Computed values

hexagonal MnFeGe, +3% uniaxial strain along [1-100] | PBEsol+DMFT | highest long-lived on-site d-electron moment in the paramagnetic (PM) phase 3.100 μ_B | maximum instantaneous local moment of a d shell 3.353 μ_B
orthorhombic Sr₂NiAuAl₄ in Amm2 | PBEsol+DMFT | highest long-lived on-site d-electron moment in the paramagnetic (PM) phase 0.017 μ_B | maximum instantaneous local moment of a d shell 0.938 μ_B | m*/m_band 1.029
monoclinic NbMnTe₄ in P2/m, on the lattice of IrMnTe4 | PBEsol+DMFT | highest long-lived on-site d-electron moment in the paramagnetic (PM) phase 3.403 μ_B | maximum instantaneous local moment of a d shell 3.573 μ_B
tetragonal Y₅NiSe₄ in I4/m, +1.6% biaxial strain in the (001) plane | PBEsol+DMFT | highest long-lived on-site d-electron moment in the paramagnetic (PM) phase 0.052 μ_B | maximum instantaneous local moment of a d shell 1.033 μ_B | m*/m_band 1.021
monoclinic CoNi₄ in C2/m | PBEsol+DMFT | highest long-lived on-site d-electron moment in the paramagnetic (PM) phase 0.999 μ_B | maximum instantaneous local moment of a d shell 1.678 μ_B | m*/m_band 2.324